Computed values

We ran LDA on Ti$_6$C$_5$O (C2/m) (remark: doubtful: it includes the strain energy of another functional's geometry) and found that its E$_{form}$ is -1.39 eV atom⁻¹.
We ran r2SCAN+U on Ni3Mo2O6 (C2/m) and found that its E$_{form}$ is -1.47 eV atom⁻¹.
We ran r2SCAN+rVV10 on In$_3$Ga$_3$As$_2$Se$_6$ (Pm) and found that its E$_{form}$ is -0.59 eV atom⁻¹.
When Fe$_7$Co (I4/mmm) is calculated with SevenNet-0 (machine-learned potential), the E$_{form}$ is -0.04 eV atom⁻¹.
We ran r²SCAN on TiV2Ni6 (Immm) and found that its E$_{form}$ is -0.26 eV atom⁻¹.
When CsSnSb (P6$_3$mc) is calculated with r2SCAN+rVV10, the E$_{form}$ is -0.45 eV atom⁻¹.
When KAg$_2$(CO$_3$)$_2$ (P-1) is calculated with r²SCAN, the E$_{form}$ is -1.14 eV atom⁻¹.
We ran r²SCAN on CdTh$_5$S$_4$ (R-3m) and found that its E$_{form}$ is -1.59 eV atom⁻¹.
When Pt$_2$CdGa (P4/mmm) is calculated with PBEsol, the E$_{form}$ is -0.49 eV atom⁻¹.
When Ti$_5$Ru$_6$As (Immm) is calculated with r²SCAN, the E$_{form}$ is -0.75 eV atom⁻¹.
We ran r²SCAN on Sc$_6$Ni$_{24}$Ge$_{12}$B (P2/m) (spin polarisation off) and found that its E$_{form}$ is -0.46 eV atom⁻¹.
We ran LAK on CuCd2ScTe4 (I-42m) (remark: doubtful: it includes the strain energy of another functional's geometry) and found that its E$_{form}$ is -0.67 eV atom⁻¹.